Calculated properties

NiSc2O5 (Cmcm, #63) by r2SCAN+U (remark: the magnetic order is undecided) → maximum local moment m_max 0.49 μB, μ_0M_s 0.00 T, magnitude of the spin polarisation P at the Fermi energy 97 %, min(E_non-FM) − E_FM 0.0 meV per magnetic atom
CaCu5V2O12 (P21/m) by r²SCAN (remark: the magnetic order is undecided) → maximum local moment m_max 0.80 μB, μ_0M_s 0.00 T, magnitude of the spin polarisation P at the Fermi energy 0.00 %, min(E_non-FM) − E_FM -24 meV per magnetic atom
NiO (P63/mmc) by r2SCAN+U → maximum local moment m_max 1.65 μB, μ_0M_s 0.00 T, min(E_non-FM) − E_FM -98 meV per magnetic atom; vs observed: NiO (rock salt, Fm-3m): ordered moment 2 μB (for Ni)
HfV2O6 (Pbcn, #60) by r2SCAN+U → maximum local moment m_max 0.78 μB, μ_0M_s 0.25 T, min(E_non-FM) − E_FM 1 meV per magnetic atom
BaY2MnHPO2F2 (R3m, #160) by r²SCAN → maximum local moment m_max 3.25 μB, μ_0M_s 0.00 T, min(E_non-FM) − E_FM -249 meV per magnetic atom
MnGe2O6 (P42/mnm) by r2SCAN+U+rVV10 → maximum local moment m_max 2.59 μB, μ_0M_s 0.42 T, min(E_non-FM) − E_FM 1 meV per magnetic atom
Sr2NiSi (R3m) by r²SCAN (remark: the magnetic order is undecided) → maximum local moment m_max 0.08 μB, μ_0M_s 0.01 T, magnitude of the spin polarisation P at the Fermi energy 11 %
GdAsO (Imm2, #44) by r²SCAN → maximum local moment m_max 6.84 μB, μ_0M_s 0.00 T, magnitude of the spin polarisation P at the Fermi energy 0.00 %, min(E_non-FM) − E_FM -5 meV per magnetic atom
CaRuSiO5 (C2/c, #15) by r²SCAN → maximum local moment m_max 0.85 μB, μ_0M_s 0.00 T, min(E_non-FM) − E_FM -135 meV per magnetic atom
MnIrB (Pnma, #62) by r²SCAN → maximum local moment m_max 3.58 μB, μ_0M_s 0.00 T, magnitude of the spin polarisation P at the Fermi energy 0.00 %, min(E_non-FM) − E_FM -172.8 meV per magnetic atom
Y5V2O12 (P-1, #2) by r2SCAN+U → maximum local moment m_max 0.40 μB, μ_0M_s 0.00 T, min(E_non-FM) − E_FM -4 meV per magnetic atom
NiPd2O3 (Cm) by r2SCAN+U → maximum local moment m_max 1.66 μB, μ_0M_s 0.02 T, magnitude of the spin polarisation P at the Fermi energy 17 %, min(E_non-FM) − E_FM -85 meV per magnetic atom
La5V2O12 (C2) by r2SCAN+U (remark: the magnetic order is undecided) → maximum local moment m_max 0.75 μB, μ_0M_s 0.04 T, min(E_non-FM) − E_FM 0.0 meV per magnetic atom
Sc3Al (P63/mmc, #194) by GGA-PBEsol (remark: the magnetic order is undecided) → maximum local moment m_max 0.06 μB, μ_0M_s 0.04 T, magnitude of the spin polarisation P at the Fermi energy 6 %, min(E_non-FM) − E_FM 0.0 meV per magnetic atom
ordered Co3Ge0.5Si0.5 (P4/mmm, #123) by r²SCAN → maximum local moment m_max 1.98 μB, μ_0M_s 1.18 T, magnitude of the spin polarisation P at the Fermi energy 29 %, min(E_non-FM) − E_FM 130 meV per magnetic atom
RbFe2As2 (I4/mmm, #139) by r²SCAN → maximum local moment m_max 2.96 μB, μ_0M_s 0.00 T, min(E_non-FM) − E_FM -404 meV per magnetic atom
GdAg7GaV7F48 (Cm, #8) by r²SCAN (remark: the magnetic order is undecided) → maximum local moment m_max 6.87 μB, μ_0M_s 0.09 T, min(E_non-FM) − E_FM 0.0 meV per magnetic atom
NdFeTe3 (P4/nmm) by r2SCAN+rVV10 (remark: 4f moments left out) → maximum local moment m_max 3.18 μB, μ_0M_s 0.00 T, magnitude of the spin polarisation P at the Fermi energy 0.00 %, min(E_non-FM) − E_FM -272 meV per magnetic atom
Mg6MnV2O9 (C2/m) by r2SCAN+U → maximum local moment m_max 4.18 μB, μ_0M_s 0.00 T, min(E_non-FM) − E_FM -172 meV per magnetic atom
W3N5 (Cmcm, #63) by r²SCAN → maximum local moment m_max 0.44 μB, μ_0M_s 0.00 T, magnitude of the spin polarisation P at the Fermi energy 0.00 %, min(E_non-FM) − E_FM -11 meV per magnetic atom
V2Mn2Fe2Si5 (Ibam, #72) by r²SCAN → maximum local moment m_max 2.06 μB, μ_0M_s 0.00 T, magnitude of the spin polarisation P at the Fermi energy 0.00 %, min(E_non-FM) − E_FM -23 meV per magnetic atom
Y2TaO5 (Pnma, #62) by r²SCAN → maximum local moment m_max 0.05 μB, μ_0M_s 0.02 T, magnitude of the spin polarisation P at the Fermi energy 61 %
Fe2IrAg4Au5 (P4/mmm, #123) by r²SCAN → maximum local moment m_max 3.28 μB, μ_0M_s 0.00 T, magnitude of the spin polarisation P at the Fermi energy 0.00 %, min(E_non-FM) − E_FM -101 meV per magnetic atom
SrBiCoSbO6 (R3, #146) by r2SCAN+U → maximum local moment m_max 2.59 μB, μ_0M_s 0.00 T, min(E_non-FM) − E_FM -7 meV per magnetic atom